r2SCAN gives Zr9Pt11 [I4/m] an E_hull of 98 meV per atom, a cohesive energy of 6.78 eV/atom, a D(EF) of 0.57 per eV per atom, a band-structure Sommerfeld coefficient γ_band of 26.8 mJ/(mol K²), a ρ_calc of 13.29 g/cm³ and a spin-orbit-corrected formation energy per atom of -1.080 eV/atom.
r2SCAN predicts that Rb2Zn3S4 [Ibam] has a S_vib(50 K) of 48.6 J/(mol K), a S_vib(100 K) of 126.0 J/(mol K), a S_vib(200 K) of 245.7 J/(mol K), a S_vib(298 K) of 326.7 J/(mol K), a S_vib(600 K) of 477.9 J/(mol K) and a S_vib(1000 K) of 591.3 J/(mol K).
r2SCAN predicts that Y3Rh [Cmcm] has an E_hull of 37 meV per atom, a cohesive energy of 4.93 eV/atom, a D(EF) of 1.00 per eV per atom, a band-structure Sommerfeld coefficient γ_band of 9.40 mJ/(mol K²) and a ρ_calc of 5.61 g/cm³.
PBEsol+DMFT gives a (10-10)-oriented Ti6CoSe2 surface [P-62m] (17.8 Å thick layer) a coefficient of the T-linear term in the electronic heat capacity of 37.548 mJ/(mol K²).
r2SCAN gives AcRhPbO [P4/nmm] an E_hull of 0.0 meV per atom, a cohesive energy of 5.44 eV/atom, a D(EF) of 0.15 per eV per atom, a band-structure Sommerfeld coefficient γ_band of 1.36 mJ/(mol K²), a ρ_calc of 10.3 g/cm³ and a spin-orbit-corrected formation energy per atom of -1.789 eV/atom.
r2SCAN gives ZrIr3B4 [P6_3/m] a S_vib(50 K) of 12.8 J/(mol K), a S_vib(100 K) of 50.4 J/(mol K), a S_vib(200 K) of 120.8 J/(mol K), a S_vib(298 K) of 178.4 J/(mol K), a S_vib(600 K) of 300.0 J/(mol K) and a S_vib(1000 K) of 397.6 J/(mol K).
r2SCAN predicts that barium metaniobate (BaNb2O6) [Pbam] has a S_vib(50 K) of 18.0 J/(mol K), a S_vib(100 K) of 54.9 J/(mol K), a S_vib(200 K) of 131.4 J/(mol K), a S_vib(298 K) of 194.4 J/(mol K), a S_vib(600 K) of 330.3 J/(mol K) and a S_vib(1000 K) of 440.1 J/(mol K).
PBEsol predicts that Ti2N2O [I4/mmm] has a minimum optical phonon frequency ω_min at the Γ point (imaginary modes negative) of 200.1 cm^-1, a macroscopic Grüneisen parameter at 300 K of 0.375, a constant-pressure heat capacity (Cp) at 300 K of 88.80 J/(mol K) and a third-law entropy at 298.15 K of 80.50 J/(mol K).
r2SCAN predicts that Nb3MoO8 [Cm] has an E_hull of 131 meV per atom, a cohesive energy of 6.50 eV/atom, a D(EF) of 0.17 per eV per atom, a band-structure Sommerfeld coefficient γ_band of 4.9 mJ/(mol K²) and a ρ_calc of 5.24 g/cm³.
r2SCAN gives Mg4Ni3Sn8 [P-4m2] an E_hull of 103 meV per atom, a cohesive energy of 3.21 eV/atom, a D(EF) of 0.48 per eV per atom, a band-structure Sommerfeld coefficient γ_band of 16.9 mJ/(mol K²), a ρ_calc of 6.29 g/cm³ and a spin-orbit-corrected formation energy per atom of -0.086 eV/atom.
r2SCAN+rVV10 gives HgZnTe2 [R3m] an isochoric heat capacity CV at T = 50 K of 51.6 J/(mol K), an isochoric heat capacity CV at T = 100 K of 80.4 J/(mol K), an isochoric heat capacity CV at T = 200 K of 94.0 J/(mol K), an isochoric heat capacity CV at T = 298 K of 97.2 J/(mol K), an isochoric heat capacity CV at T = 600 K of 99.2 J/(mol K) and an isochoric heat capacity CV at T = 1000 K of 99.6 J/(mol K).
r2SCAN gives half-Heusler TiPtSn a directionally averaged linear coefficient of thermal expansion (CTE) at 300 K of 7.149 ×10⁻⁶ K⁻¹, a macroscopic Grüneisen parameter at 300 K of 1.656, a constant-pressure heat capacity (Cp) at 300 K of 71.07 J/(mol K) and a third-law entropy at 298.15 K of 98.79 J/(mol K).
PBEsol+DMFT predicts that ScZrCo4 [F-43m] has a coefficient of the T-linear term in the electronic heat capacity of 21.048 mJ/(mol K²).
r2SCAN predicts that TiTaMnCo [P4mm] has an E_hull of 45 meV per atom, a cohesive energy of 5.37 eV/atom, a D(EF) of 0.60 per eV per atom, a band-structure Sommerfeld coefficient γ_band of 5.68 mJ/(mol K²), a ρ_calc of 10.38 g/cm³ and a spin-orbit-corrected formation energy per atom of -0.231 eV/atom.
r2SCAN predicts that Ni2GaSi [P4/mmm] has an E_hull of 100 meV per atom, a cohesive energy of 4.57 eV/atom, a D(EF) of 0.24 per eV per atom, a band-structure Sommerfeld coefficient γ_band of 2.24 mJ/(mol K²) and a ρ_calc of 7.83 g/cm³.
r2SCAN, quasi-harmonic to first order, at constant pressure, with the electrons' part, if any predicts that Sc4Se3S [R-3m] has a r2SCAN-calculated heat capacity Cp at 300 K of 193.6 J/(mol K).